Simulation summary

[MEAM (force field)] rhombohedral PtNi (R-3m, No. 166), +0.5% biaxial strain in the (11-20) plane (remark: without LO-TO splitting): top zone-centre optical mode = 226 cm-1
[HSE06 + spin-orbit coupling] In0.4375Al0.5Ga0.0625As0.1875P0.0625Sb0.75/In0.25Al0.25Ga0.5P0.25Sb0.75 heterostructure (substrate: GaSb(110)): valence band discontinuity ΔE_v (positive if higher in In0.4375Al0.5Ga0.0625As0.1875P0.0625Sb0.75) = -0.027 eV, calculated energy gap of In0.25Al0.25Ga0.5P0.25Sb0.75 = 0.705 eV
[DFT-r2SCAN] tetragonal ZrIn2Al (P4/mmm, No. 123): volume-normalised absorption cross-section of a small spherical particle in water over 400–700 nm = 14 μm²/μm³, volume-normalised absorption cross-section of a small spherical particle in water over 700–1350 nm = 5.5 μm²/μm³
[DFT-r2SCAN] orthorhombic TaB (Cmcm, No. 63): median phonon energy weighted by contribution to the resistivity at 77 K = 21 meV
[DFT-r2SCAN] tetragonal CrMn5Fe2 (I4/mmm, No. 139): elastic stiffness constant C11 = 238 GPa, elastic stiffness constant C12 = 14.1 GPa, elastic stiffness constant C13 = 84.5 GPa, elastic stiffness constant C33 = 138 GPa, elastic stiffness constant C44 = 93.6 GPa, elastic stiffness constant C66 = 61.0 GPa
[r²SCAN+rVV10] ZrS3 (P21/m): max. phonon frequency = 544 cm-1, phonon band center = 240 cm-1, Debye temp. (from avg. phonon frequency) = 461 K, largest phonon band gap = 166 cm-1, vibrational zero-point energy = 44.7 meV/atom, specific isochoric heat capacity c_v at T = 298 K = 0.469 J g⁻¹ K⁻¹
[DFT-r2SCAN] Sc8As3NS3 (R-3m): magnitude of the N quadrupole coupling constant = 0.142 MHz, N NQR frequency ν_NQR (highest line) = 0.106 MHz, principal EFG component V_zz at the S site = -1.38 ×10²¹ V/m², S quadrupolar asymmetry parameter η_Q = 0.72, magnitude of the S quadrupole coupling constant = 2.32 MHz, S NQR frequency ν_NQR (highest line) = 1.26 MHz
[DFT-r2SCAN] tetragonal TmPd2Si2 (I4/mmm, No. 139): reflectance at 450 nm = 44 %, reflectance at 550 nm = 53 %, reflectance at 633 nm = 59 %, reflectance at 650 nm = 59 %
[r²SCAN+rVV10 with HSE06 band edges] β-TeO3(01-12) deposited on tetragonal MnF2(100): valence band discontinuity ΔE_v (positive if higher in TeO3) = -1.03 eV, conduction band discontinuity ΔE_c (positive if higher in TeO3) = -2.70 eV
[DFT-HSE06] orthorhombic Li3AlF6: calculated smallest direct gap = 10.70 eV, calculated band gap with SOC = 10.70 eV
[DFT-r2SCAN] Pd5AuSn3 (P63/mcm): average Bader charge of Pd = -0.38 e, average Bader charge of Au = -0.28 e, average Bader charge of Sn = 0.73 e
[DFT-r2SCAN] monoclinic ScNbO4 (C2/m, No. 12), (100) facet, 12.3 Å film: surface ionization potential (IP) = 7.84 eV
[r²SCAN+U] monoclinic Ca2HfVO6 (P2_1/c, No. 14): effective mass of electrons = 1.40 m₀
[WC] rhombohedral In2Al5N6As (R3m, No. 160) (remark: doubtful: it includes the strain energy of another functional's geometry): formation energy = -0.86 eV per atom
[DFT-r2SCAN] tetragonal Sc4MgPdAu9 (I4, No. 79): calculated energy gap = 0.00 eV
[DFT-r2SCAN] tetragonal Cu5AgAu4 (P4/mmm, No. 123): reflectance at 450 nm = 53 %, reflectance at 550 nm = 64 %, reflectance at 633 nm = 73 %, reflectance at 650 nm = 76 %
[DFT-r2SCAN] cubic Ba3Pd4Zn4 (I-43m, No. 217): principal EFG component V_zz at the Ba site = -14.6 ×10²¹ V/m², Ba quadrupolar asymmetry parameter η_Q = 0.00, magnitude of the Ba quadrupole coupling constant = 83.4 MHz, Ba NQR frequency ν_NQR (highest line) = 41.7 MHz, principal EFG component V_zz at the Pd site = -6.66 ×10²¹ V/m², Pd quadrupolar asymmetry parameter η_Q = 0.00
[r²SCAN+rVV10] tetragonal BaAl2Te4 (P4/nbm, No. 125), at 300 K: median group velocity of heat-carrying phonons along the direction of highest thermal conductivity = 1.3 km s⁻¹, median lifetime of phonons carrying heat along the best-conducting direction = 15 ps
[r²SCAN shifted to the HSE06 gap] YSeF (P-6m2): n(E ⊥ c) at 589 nm = 2.54, refractive index along the c axis at 589 nm = 2.59
[r²SCAN + spin-orbit coupling] tetragonal Cu2MgSnTe4 (I-42m, No. 121) (remark: The undoped crystal's own electrons and holes change the coefficient by 10 μV/K or more up to 10¹⁹ per cm³ at 600 K and up to 10²⁰ at 900 K, and the second set's often at heavier doping and lower temperature too. Those values, of which some even have their sign reversed, hang on the gap, and on giving electrons and holes the same relaxation time. r2SCAN usually makes a gap too narrow. HSE06 gives these bands a gap of 0.75 eV): a-axis Seebeck coefficient α_a (undoped, T = 300 K) = -199 uV/K, a-axis Seebeck coefficient α_a (undoped, T = 600 K) = -106 uV/K, a-axis Seebeck coefficient α_a (undoped, T = 900 K) = -62 uV/K, c-axis Seebeck coefficient α_c (undoped, T = 300 K) = -131 uV/K, c-axis Seebeck coefficient α_c (undoped, T = 600 K) = -13 uV/K, c-axis Seebeck coefficient α_c (undoped, T = 900 K) = 57 uV/K
[r²SCAN+rVV10] monoclinic Pt2SnO6 (C2/m, No. 12): hull distance = 116 meV/atom, cohesive energy (E_coh) = 4.63 eV per atom, calculated density = 9.29 g/cm^3, formation energy with SOC = -0.998 eV per atom
[DFT-r2SCAN] tetragonal SrPd2Si2 (I4/mmm, No. 139): r2SCAN resistivity of a square wire of width 8 nm at 300 K, including any spin-orbit correction = 28.6 micro-ohm cm, r2SCAN Drude scattering time τ of electrons at 300 K, including any SOC correction = 7.3 fs, r2SCAN Ziman electron-phonon resistivity at 77 K, SOC-corrected where applicable = 3.85 micro-ohm cm, intraband plasma energy at the r2SCAN level = 5.40 eV, temperature coefficient of the phonon-limited resistivity at 300 K (r2SCAN, with any spin-orbit correction) = 0.364 % per K, ratio of worst-direction to best-direction resistivity in r2SCAN, after any SOC correction = 1.39
[DFT-r2SCAN] monoclinic Sc3S4 (C2/m, No. 12): Tc with μ* = 0.10 = 0.00 K, Tc with μ* = 0.16 = 0.00 K
[DFT-r2SCAN] NaCdP (Pnma): ratio of bulk modulus to shear modulus = 1.88, longitudinal sound velocity = 4.43 km s⁻¹, transverse acoustic velocity = 2.47 km s⁻¹, v_m = 2.75 km s⁻¹, T_Debye = 297 K, minimum phonon thermal conductivity = 0.69 W m-1 K-1